Formula & Functional & Remark & Hydrostatic pressure [GPa] \\
\hline
amorphous C38Si38H24 at 1.773 g/cm³ & r2SCAN+rVV10 & a learned potential made the glass & -2.8 \\